Calculated properties

formula & space group & method & remark & result \\
\hline
Rb2Sb4S7 & P-1 & r2SCAN+rVV10 & - & cell volume (Z = 2) 787.0 Å³; volume per atom 30.27 Å³ \\
Sn6BiAs3 & R-3m & DFT (PBEsol) & - & unit cell volume (hexagonal axes) 946.1 Å³; number of atoms in the cell 30 \\
Au2 Cu1 & Cmcm, #63 & EAM (force field) & doubtful: it relaxed to a cell whose proportions differ from the given one's by over 8% & cell volume V (12 atoms) 184.1 Å³ \\
Hf1 O6 Ru1 Sr2 & C2/m, #12 & DFT (PBE) & - & unit cell volume (Z = 2) 262.8 Å³ \\
Cd1 O3 Sn1 & C2/m, #12 & DFT (PBE) & - & cell volume 289.2 Å³; number of formula units Z 4; volume per atom 14.46 Å³ \\
Al1 Ga2 P3 & Cc, #9 & GFN1-xTB (tight binding) & - & cell volume V 530.8 Å³; number of formula units Z 4 \\
Cd2 Hg1 Mg2 Te6 Zn1 & C2, #5 & r2SCAN meta-GGA & - & cell volume 806.2 Å³; number of formula units Z 2 \\
β-Li3TaO4 & C2/c & HSE06 hybrid DFT & - & cell volume V (Z = 8) 596.5 Å³ \\